First-principles data

According to r²SCAN+rVV10 with HSE06 band edges, C2/m Nb6C5(110) on P4/nmm TmOI(001) (remark: this method failed a lab check: a barrier's change between two metals on one substrate; 4f levels left out) has a φ_Bn of 0.55 eV and a φ_Bp of 3.46 eV. At the r²SCAN+rVV10 with HSE06 band edges level, AlN (11-20) covered by TiH2 (101) (remark: this method failed a lab check: a barrier's change between two metals on one substrate) shows a φ_Bn of 2.37 eV and a φ_Bp of 3.27 eV. According to r²SCAN+rVV10 with HSE06 band edges, P6/mmm SrPd5(10-10) on I41/a BaMoO4(101), fit 2 (remark: this method failed a lab check: a barrier's change between two metals on one substrate) has a φ_Bn of 0.454 eV and a φ_Bp of 5.07 eV. According to r²SCAN+rVV10 with HSE06 band edges, the polar orthorhombic hafnia-type ZrO2 (100)–CuZn (110) interface has a φ_Bn of 1.23 eV. At the r²SCAN+rVV10 with HSE06 band edges level, SnSe (010) [Cmcm] covered by hexagonal C (0001) (remark: this method failed a lab check: a barrier's change between two metals on one substrate) shows a φ_Bn of 0.459 eV and a φ_Bp of 0.0304 eV. At the r²SCAN+rVV10 with HSE06 band edges level, Sc2S3 (001) covered by hexagonal La (0001) (remark: this method failed a lab check: a barrier's change between two metals on one substrate) shows a φ_Bn of 0.21 eV and a φ_Bp of 1.72 eV. At the r²SCAN+rVV10 with HSE06 band edges level, the Sc (0001)/ML HfSe2 contact (remark: the sheet didn't stay whole; this method failed a lab check: a barrier's change between two contacts, against spectra) shows a φ_Bn of 0.150 eV and a φ_Bp of 0.986 eV. According to r²SCAN+rVV10 with HSE06 band edges, the HfGeO4 (001)–Ru (0001) interface has a φ_Bn of 2.07 eV. At the r²SCAN+rVV10 with HSE06 band edges level, P63/mmc Tc(0001) on Pnma YFeO3(110) (remark: this method failed a lab check: a barrier's change between two metals on one substrate) shows a φ_Bn of 1.02 eV and a φ_Bp of 2.61 eV. According to r²SCAN+rVV10 with HSE06 band edges, P63/mcm Hf5Ge3(10-10) on P21/c Ca3WO6(010) (remark: this method failed a lab check: a barrier's change between two metals on one substrate) has a φ_Bn of 0.20 eV and a φ_Bp of 4.42 eV. According to r²SCAN+rVV10 with HSE06 band edges, orthorhombic BaTiO3 (100) covered by MnPd (001) (remark: this method failed a lab check: a barrier's change between two metals on one substrate) has a φ_Bn of 0.382 eV and a φ_Bp of 3.13 eV. According to r²SCAN with HSE06 band edges, a film of ZrB2 on AlP (001) (remark: this method failed a lab check: a barrier's change between two contacts on one III–V crystal; this method failed a lab check: a barrier's change between two nitrides or other such compounds on Si or Ge) has a φ_Bn of 0.54 eV and a φ_Bp of 1.72 eV. According to r²SCAN with HSE06 band edges, a film of TaSi2 on AlGaAs2 (001) (remark: this method failed a lab check: a barrier's change between two contacts on one III–V crystal; this method failed a lab check: a barrier's change between two nitrides or other such compounds on Si or Ge) has a φ_Bn of 0.81 eV and a φ_Bp of 0.93 eV. According to r²SCAN+rVV10 with HSE06 band edges, cubic La2O3 (110) covered by RuAl (110) (remark: this method failed a lab check: a barrier's change between two metals on one substrate) has a φ_Bn of 2.09 eV and a φ_Bp of 2.82 eV. At the r²SCAN with HSE06 band edges level, a film of Ir2Si on GaN (000-1) (remark: this method failed its lab check) shows a φ_Bn of 0.40 eV and a φ_Bp of 2.75 eV. At the r²SCAN+rVV10 with HSE06 band edges level, LiI (100) covered by Fe2B (101) (remark: this method failed a lab check: a barrier's change between two metals on one substrate) shows a φ_Bn of 2.50 eV and a φ_Bp of 2.47 eV. At the r²SCAN with HSE06 band edges level, a film of Nb5Si3 on Si (100), with H segregated at the interface (remark: this method failed its lab check) shows a φ_Bn of 0.38 eV and a φ_Bp of 0.73 eV. At the r²SCAN with HSE06 band edges level, a film of NiSi on Cd2SeTe (001) (remark: this method failed a lab check: a barrier's change between two contacts on one III–V crystal; this method failed a lab check: a barrier's change between two nitrides or other such compounds on Si or Ge) shows a φ_Bn of 0.12 eV and a φ_Bp of 0.98 eV. According to r²SCAN+rVV10 with HSE06 band edges, Cmcm ZrSi2(010) on P-31m SrSb2O6(10-12) (remark: this method failed a lab check: a barrier's change between two metals on one substrate) has a φ_Bn of 0.02 eV and a φ_Bp of 4.84 eV. At the r²SCAN+rVV10 with HSE06 band edges level, Fm-3m Cu(110) on P21/c SrNb2O6(010) (remark: this method failed a lab check: a barrier's change between two metals on one substrate) shows a φ_Bn of 0.332 eV and a φ_Bp of 4.18 eV. In the lab, TaN on GaN shows a Schottky barrier for electrons of 0.68 eV. At the r²SCAN with HSE06 band edges level, a film of TaN on GaN (0001) (remark: this method failed its lab check) shows a φ_Bn of 0.62 eV and a φ_Bp of 2.54 eV. At the r²SCAN with HSE06 band edges level, a film of VRh3 on AlGaN2 (0001) (remark: this method failed its lab check) shows a φ_Bn of 2.51 eV and a φ_Bp of 1.68 eV. According to r²SCAN+rVV10 with HSE06 band edges, Cu2SiS3 (010) covered by WSi2 (001) (remark: this method failed a lab check: a barrier's change between two metals on one substrate) has a φ_Bn of 1.53 eV and a φ_Bp of 0.976 eV. At the r²SCAN+rVV10 with HSE06 band edges level, MgNb2O6 (110) covered by Ta2C (10-10) (remark: this method failed a lab check: a barrier's change between two metals on one substrate) shows a φ_Bn of 0.595 eV and a φ_Bp of 4.59 eV. At the r²SCAN with hybrid band edges level, the 4H-SiC/a-ZrO1.45N0.36 interface (remark: a learned potential made the glass; this method failed a lab check: barrier for electrons) shows an electron barrier height of -0.127 eV. According to r²SCAN+rVV10 with HSE06 band edges, CaZn2As2 (0001) covered by WB2 (0001) (remark: this method failed a lab check: a barrier's change between two metals on one substrate) has a φ_Bn of 0.64 eV and a φ_Bp of 0.57 eV. According to r²SCAN+rVV10 with HSE06 band edges, AlSb (110) covered by Sn (100) (remark: this method failed a lab check: a barrier's change between two metals on one substrate) has a φ_Bn of 1.14 eV and a φ_Bp of 0.42 eV. At the r²SCAN with HSE06 band edges level, a film of Zn on 6H-SiC (000-1) (remark: this method failed its lab check) shows a φ_Bn of 2.52 eV and a φ_Bp of 0.39 eV. According to r²SCAN+rVV10 with HSE06 band edges, SrNiF6 (11-20) covered by Sn (100) (remark: this method failed a lab check: a barrier's change between two metals on one substrate) has a φ_Bn of 0.523 eV and a φ_Bp of 3.31 eV. According to r²SCAN+rVV10 with HSE06 band edges, CoCr2O4 (100) covered by Ti3AlC (100) (remark: this method failed a lab check: a barrier's change between two metals on one substrate) has a φ_Bn of 1.58 eV and a φ_Bp of 2.27 eV. At the r²SCAN+rVV10 with HSE06 band edges level, 4H SiC (10-10) covered by ScNi2 (100) (remark: this method failed a lab check: a barrier's change between two metals on one substrate) shows a φ_Bn of 1.36 eV and a φ_Bp of 1.78 eV. At the r²SCAN with HSE06 band edges level, a film of YCu5 on GaSb (100) (remark: this method failed its lab check) shows a φ_Bn of 0.20 eV and a φ_Bp of 0.33 eV.